DFT results

| Crystal | Symmetry | Functional | Result | measured |
|---|---|---|---|---|
| Sc4RuIr3 | I4/mmm | r²SCAN | energy above the convex hull 1 meV per atom; energy of cohesion 6.50 eV/atom; DOS at the Fermi level 0.29 per eV per atom; bare linear specific-heat coefficient γb 5.44 mJ/(mol K²); density 10.82 g/cc; spin-orbit-corrected formation energy per atom -1.009 eV/atom | - |
| YRuAl11 | C2/m | r²SCAN | energy above the convex hull 62 meV per atom; energy of cohesion 4.13 eV/atom; DOS at the Fermi level 0.37 per eV per atom; bare linear specific-heat coefficient γb 11.4 mJ/(mol K²); density 3.75 g/cc | - |
| BaPdCu2 | R3m | r²SCAN | energy above the convex hull 59 meV per atom; energy of cohesion 3.72 eV/atom; DOS at the Fermi level 0.44 per eV per atom; bare linear specific-heat coefficient γb 4.16 mJ/(mol K²); density 6.94 g/cc | - |
| VCuGe2 | P4/nmm | r²SCAN | energy above the convex hull 66 meV per atom; energy of cohesion 4.18 eV/atom; DOS at the Fermi level 0.30 per eV per atom; bare linear specific-heat coefficient γb 2.84 mJ/(mol K²); density 7.75 g/cc | - |
| Th2TlH4 | I4/mcm | r²SCAN | energy above the convex hull 0.0 meV per atom; energy of cohesion 3.85 eV/atom; DOS at the Fermi level 0.19 per eV per atom; bare linear specific-heat coefficient γb 3.08 mJ/(mol K²); density 11.19 g/cc; spin-orbit-corrected formation energy per atom -0.538 eV/atom | - |
| cubic SnZnRhRu | F-43m, cubic | r²SCAN | energy above the convex hull 2 meV per atom; energy of cohesion 4.45 eV/atom; DOS at the Fermi level 0.28 per eV per atom; bare linear specific-heat coefficient γb 2.64 mJ/(mol K²); density 10.84 g/cc; spin-orbit-corrected formation energy per atom -0.330 eV/atom | - |
| orthorhombic NbSi | Pnma, orthorhombic | r²SCAN | energy above the convex hull 60 meV per atom; energy of cohesion 6.14 eV/atom; DOS at the Fermi level 0.54 per eV per atom; bare linear specific-heat coefficient γb 2.54 mJ/(mol K²); density 6.54 g/cc | - |
| rhombohedral Zr2HfMg | R3m, rhombohedral | r²SCAN | energy above the convex hull 96 meV per atom; energy of cohesion 4.79 eV/atom; DOS at the Fermi level 1.12 per eV per atom; bare linear specific-heat coefficient γb 10.56 mJ/(mol K²); density 6.93 g/cc; spin-orbit-corrected formation energy per atom 0.068 eV/atom | - |
| orthorhombic Pd2CoSe4 | Imma, orthorhombic | r²SCAN | energy above the convex hull 20 meV per atom; energy of cohesion 3.64 eV/atom; DOS at the Fermi level 0.41 per eV per atom; bare linear specific-heat coefficient γb 6.72 mJ/(mol K²); density 7.15 g/cc | - |
| monoclinic PdLa4C | C2/c, monoclinic | r²SCAN | energy above the convex hull 91 meV per atom; energy of cohesion 4.89 eV/atom; DOS at the Fermi level 0.87 per eV per atom; bare linear specific-heat coefficient γb 12.36 mJ/(mol K²); density 6.45 g/cc | - |
| EuTl3 | P63/mmc | r²SCAN | energy above the convex hull 8 meV per atom; energy of cohesion 2.44 eV/atom; DOS at the Fermi level 0.68 per eV per atom; bare linear specific-heat coefficient γb 6.40 mJ/(mol K²); density 11.07 g/cc; spin-orbit-corrected formation energy per atom -0.377 eV/atom | - |
| orthorhombic Ga4Ag5Ba2 | Fmmm, orthorhombic | r²SCAN | energy above the convex hull 72 meV per atom; energy of cohesion 2.96 eV/atom; DOS at the Fermi level 0.53 per eV per atom; bare linear specific-heat coefficient γb 13.8 mJ/(mol K²); density 7.11 g/cc | - |
| Ca4Au3Sn | Pmm2 | r²SCAN | energy above the convex hull 38 meV per atom; energy of cohesion 3.53 eV/atom; DOS at the Fermi level 0.49 per eV per atom; bare linear specific-heat coefficient γb 9.12 mJ/(mol K²); density 6.88 g/cc; spin-orbit-corrected formation energy per atom -0.797 eV/atom | - |
| tetragonal ZnSr4Ba | P4/mmm, tetragonal | r²SCAN | energy above the convex hull 23 meV per atom; energy of cohesion 1.83 eV/atom; DOS at the Fermi level 0.67 per eV per atom; bare linear specific-heat coefficient γb 9.48 mJ/(mol K²); density 3.18 g/cc | - |
| cubic MnCrAs | F-43m, cubic | r²SCAN | energy above the convex hull 143 meV per atom; energy of cohesion 3.38 eV/atom; DOS at the Fermi level 0.42 per eV per atom; bare linear specific-heat coefficient γb 2.94 mJ/(mol K²); density 6.13 g/cc | - |
| hexagonal SnZr4C3 | P63/mmc, hexagonal | r²SCAN | energy above the convex hull 0.0 meV per atom; energy of cohesion 7.07 eV/atom; DOS at the Fermi level 0.29 per eV per atom; bare linear specific-heat coefficient γb 5.44 mJ/(mol K²); density 6.92 g/cc; spin-orbit-corrected formation energy per atom -0.966 eV/atom | - |
| orthorhombic Ir5Cr | Cmmm, orthorhombic | r²SCAN | energy above the convex hull 22 meV per atom; energy of cohesion 6.67 eV/atom; DOS at the Fermi level 0.75 per eV per atom; bare linear specific-heat coefficient γb 10.62 mJ/(mol K²); density 20.13 g/cc; spin-orbit-corrected formation energy per atom -0.160 eV/atom | - |
| orthorhombic MgCa2 | Cmcm, orthorhombic | r²SCAN | energy above the convex hull 43 meV per atom; energy of cohesion 1.98 eV/atom; DOS at the Fermi level 0.88 per eV per atom; bare linear specific-heat coefficient γb 6.21 mJ/(mol K²); density 1.64 g/cc | - |
| V2Re | I4/mmm | r²SCAN | energy above the convex hull 0.0 meV per atom; energy of cohesion 6.02 eV/atom; DOS at the Fermi level 0.44 per eV per atom; bare linear specific-heat coefficient γb 3.09 mJ/(mol K²); density 11.77 g/cc; spin-orbit-corrected formation energy per atom -0.377 eV/atom | - |
| tetragonal GaCrY2C | P4/mmm, tetragonal | r²SCAN | energy above the convex hull 52 meV per atom; energy of cohesion 4.89 eV/atom; DOS at the Fermi level 0.45 per eV per atom; bare linear specific-heat coefficient γb 5.35 mJ/(mol K²); density 5.37 g/cc | - |
| tetragonal In2Ca5Ge | I4/mcm, tetragonal | r²SCAN | energy above the convex hull 116 meV per atom; energy of cohesion 2.86 eV/atom; DOS at the Fermi level 0.65 per eV per atom; bare linear specific-heat coefficient γb 12.32 mJ/(mol K²); density 3.36 g/cc | - |
| orthorhombic GaAu2Ca | Pnma, orthorhombic | r²SCAN | energy above the convex hull 0.0 meV per atom; energy of cohesion 3.62 eV/atom; DOS at the Fermi level 0.27 per eV per atom; bare linear specific-heat coefficient γb 2.56 mJ/(mol K²); density 10.29 g/cc; spin-orbit-corrected formation energy per atom -0.695 eV/atom | - |
| tetragonal CoMn2V3 | P4/mmm, tetragonal | r²SCAN | energy above the convex hull 60 meV per atom; energy of cohesion 4.35 eV/atom; DOS at the Fermi level 0.64 per eV per atom; bare linear specific-heat coefficient γb 9.00 mJ/(mol K²); density 7.08 g/cc | - |
| tetragonal SnCa | I4/mmm, tetragonal | r²SCAN | energy above the convex hull 43 meV per atom; energy of cohesion 3.38 eV/atom; DOS at the Fermi level 0.34 per eV per atom; bare linear specific-heat coefficient γb 1.62 mJ/(mol K²); density 4.72 g/cc; spin-orbit-corrected formation energy per atom -0.708 eV/atom | SnCa (Cmcm): formation enthalpy = -38 kcal/mol (298 K) |
| rhombohedral AgRh2Sc4 | R-3m, rhombohedral | r²SCAN | energy above the convex hull 57 meV per atom; energy of cohesion 4.91 eV/atom; DOS at the Fermi level 0.59 per eV per atom; bare linear specific-heat coefficient γb 9.80 mJ/(mol K²); density 6.04 g/cc | - |
| orthorhombic Co3Nd2Ge5 | Ibam, orthorhombic | r²SCAN | energy above the convex hull 5 meV per atom; DOS at the Fermi level 0.51 per eV per atom; bare linear specific-heat coefficient γb 12.0 mJ/(mol K²); density 8.14 g/cc; net non-4f magnetic moment 0.91 μB per formula unit | - |
| RbCuZrTe2S | Cmcm | r²SCAN+rVV10 | energy above the convex hull 19 meV per atom; energy of cohesion 4.29 eV/atom; DOS at the Fermi level 0.03 per eV per atom; bare linear specific-heat coefficient γb 0.36 mJ/(mol K²); density 5.43 g/cc; spin-orbit-corrected formation energy per atom -1.112 eV/atom | - |
| hexagonal Al9MnCa | P63/mmc, hexagonal | r²SCAN | energy above the convex hull 55 meV per atom; energy of cohesion 3.55 eV/atom; DOS at the Fermi level 0.38 per eV per atom; bare linear specific-heat coefficient γb 9.8 mJ/(mol K²); density 2.86 g/cc | - |
| tetragonal CoMnNbTi | P4mm, tetragonal | r²SCAN | energy above the convex hull 70 meV per atom; energy of cohesion 4.93 eV/atom; DOS at the Fermi level 0.67 per eV per atom; bare linear specific-heat coefficient γb 6.32 mJ/(mol K²); density 7.68 g/cc | - |
| rhombohedral Sc8AsSe3S4 | R-3m, rhombohedral | r²SCAN | energy above the convex hull 32 meV per atom; energy of cohesion 5.36 eV/atom; DOS at the Fermi level 0.50 per eV per atom; bare linear specific-heat coefficient γb 18.9 mJ/(mol K²); density 4.36 g/cc | - |
| rhombohedral SnScNi2O6 | R3, rhombohedral | r²SCAN+U | energy above the convex hull 59 meV per atom; DOS at the Fermi level 0.19 per eV per atom; bare linear specific-heat coefficient γb 4.4 mJ/(mol K²); density 5.85 g/cc; spin-orbit-corrected formation energy per atom -2.015 eV/atom | - |
| tetragonal Ca8As5Se | I-4, tetragonal | r²SCAN+rVV10 | energy above the convex hull 16 meV per atom; energy of cohesion 4.05 eV/atom; DOS at the Fermi level 0.46 per eV per atom; bare linear specific-heat coefficient γb 15.1 mJ/(mol K²); density 3.67 g/cc | - |